Simulation summary

Crystal & Symmetry & Functional & Remark & Result \\
\hline
WNb10 & C2/m & PBEsol & - & conventional cell volume (22 atoms) 380.7 Å³ \\
MnSbO4 & I41md & r²SCAN & - & conventional cell volume 264.0 Å³; number of formula units Z 4; volume per atom 11.00 Å³ \\
β-cuprous chloride & - & PBEsol & - & conventional cell volume 74.92 Å³; number of atoms in the cell 4 \\
Sr3Al2O6 (tristrontium aluminate) & R-3c & r²SCAN & - & conventional cell volume (hexagonal axes, Z = 18) 3037 Å³ \\
Y2Pd6Al & C2/m & SG4 & - & conventional cell volume 313.2 Å³; number of atoms in the cell 18; volume per atom 17.40 Å³ \\
MoAl2 & P4/mmm & r²SCAN & - & conventional cell volume 56.88 Å³; number of formula units Z 1; volume per atom 18.96 Å³ \\
LiTl2Rh3F12 & R-3m & r²SCAN & - & conventional cell volume (hexagonal axes) 808.9 Å³; number of formula units Z 3; volume per atom 14.98 Å³ \\
RuIr2NbO8 & Cmm2 & PBEsol & - & conventional cell volume (24 atoms) 260.7 Å³ \\
KAgPbF6 & P312 & r2SCAN+SOC & - & conventional cell volume 169.1 Å³; number of atoms in the cell 9; volume per atom 18.79 Å³ \\
RbLa3Hf4Ta2Te2O24 & P-3 & r²SCAN & - & conventional cell volume 543.6 Å³; number of formula units Z 1; volume per atom 15.10 Å³ \\
Fe2Co5Si & Pbam & PET-OMat-S (machine-learned potential) & - & conventional cell volume 176.4 Å³; number of atoms in the cell 16; volume per atom 11.03 Å³ \\
Sn2Ta2O7 & Fd-3m & r2SCAN+D4 & - & conventional cell volume 1196 Å³; number of atoms in the cell 88 \\
alpha-MgPd3 & I4/mmm & SevenNet-l3i5 (machine-learned potential) & - & conventional cell volume (16 atoms) 251.9 Å³ \\
Co5ZnO8 & F-43m & PBE+U & - & conventional cell volume (Z = 4) 539.8 Å³ \\
La6WO12 & R-3 & PBE & - & conventional cell volume (hexagonal axes, Z = 3) 925.1 Å³ \\
Y5Sc3As8 & R-3m & r²SCAN & - & conventional cell volume (hexagonal axes) 1111 Å³; number of formula units Z 3 \\
YPt4Be4 & P4/nmm & PBEsol & - & conventional cell volume 238.1 Å³; number of atoms in the cell 18 \\
Sn2GeS3Se3 & P3m1 & r2SCAN+D3(BJ)-ATM & - & conventional cell volume (Z = 1) 214.5 Å³; volume per atom 23.84 Å³ \\
Mg11CdZn12O24 & Pm & r2SCAN+rVV10 & - & conventional cell volume (48 atoms) 570.2 Å³; volume per atom 11.88 Å³ \\
CsCrCl3 (cesium trichlorochromate(II)) & P2_1/c & r2SCAN+rVV10 & - & conventional cell volume (20 atoms) 563.2 Å³ \\
B3 magnesium telluride & - & r²SCAN & - & conventional cell volume (Z = 4) 270.4 Å³; volume per atom 33.80 Å³ \\
Ti3Ge & Pm-3m & r2SCAN+rVV10 & - & conventional cell volume (Z = 1) 63.32 Å³ \\
Mg4CuGaO6 & P2/m & PBEsol & - & conventional cell volume (Z = 1) 115.1 Å³ \\
ordered Cd0.25Zn0.75O & Amm2 & r²SCAN & - & conventional cell volume 216.3 Å³; number of atoms in the cell 16; volume per atom 13.52 Å³ \\
Mg3ZnO4 & I4/mmm & HSE06 & - & conventional cell volume (16 atoms) 150.4 Å³ \\
Mn2FeCo & R3m & MEAM (force field) & - & conventional cell volume (hexagonal axes) 142.6 Å³; number of atoms in the cell 12; volume per atom 11.88 Å³ \\
Pd2PtAl3 & P4/mmm & r2SCAN+rVV10 & - & conventional cell volume (Z = 1) 84.99 Å³ \\
Rb2WOCl5 & I4mm & HSEsol & - & conventional cell volume (18 atoms) 473.3 Å³ \\
LaNi2SbC & Cmcm & r²SCAN & - & conventional cell volume 339.4 Å³; number of atoms in the cell 20; volume per atom 16.97 Å³ \\
Ba2PdZn & Amm2 & r2SCAN+rVV10 & - & conventional cell volume (8 atoms) 262.6 Å³ \\
CoFe & P-6m2 & r2SCAN+rVV10 & doubtful: a missing or small moment may come from starting with too little spin, or none & conventional cell volume (2 atoms) 19.68 Å³ \\
K2Y2TiS6 & C2/m & r2SCAN+rVV10 & - & conventional cell volume (22 atoms) 564.1 Å³ \\